GGA-PBEsol predicts that ordered CuIn₀.₅Ga₀.₅S₂ [I-4, tetragonal] has an average linear CTE at room temperature of 7.276 ppm/°C, a Grüneisen coefficient at a temperature of 300 K of 0.913, a heat capacity C_p at room temperature of 91.08 J/(mol K) and an entropy at 298.15 K of 125.36 J/(mol K).
PET-MAD, anharmonic (SCPH), at 300 K, on a structure that the potential relaxed and DFT didn't gives Ti₃Sn₂O₁₀ [Cmm2, orthorhombic] (temperature: 300) a V(300 K) from SCPH with an ML potential of 11.20 Å3/atom and a S_vib (300 K, SCPH, MLIP) of 255 J/(mol K).
PBEsol+DMFT gives Y2Co3Rh [R-3m] (remark: not the ground state) a Sommerfeld coefficient of 22.890 mJ/(mol K²).
r2SCAN meta-GGA predicts that Y₂Cu₂Al [P4/mbm, tetragonal] has an E_hull of 37 meV atom⁻¹, an atomization energy per atom of 4.27 eV/atom, a DOS at the Fermi level of 0.74 per eV per atom, a γ_band of 8.75 mJ/(mol K²) and a ρ_calc of 5.48 g/cm³.
r2SCAN meta-GGA predicts that TiVC₂ [R-3m, rhombohedral] has an E_hull of 25 meV atom⁻¹, an atomization energy per atom of 6.91 eV/atom, a DOS at the Fermi level of 0.40 per eV per atom, a γ_band of 3.72 mJ/(mol K²) and a ρ_calc of 5.39 g/cm³.
r2SCAN meta-GGA predicts that CoCu [P-3m1, trigonal] has an E_hull of 52 meV atom⁻¹, an atomization energy per atom of 4.26 eV/atom, a DOS at the Fermi level of 0.59 per eV per atom, a γ_band of 2.78 mJ/(mol K²) and a ρ_calc of 9.16 g/cm³.
PBEsol+DMFT predicts that SnVS3Se [Pm] has a Sommerfeld coefficient of 26.172 mJ/(mol K²).
PBEsol+DMFT gives Rh₂CuGe [P4/mmm, tetragonal] a Sommerfeld coefficient of 7.024 mJ/(mol K²).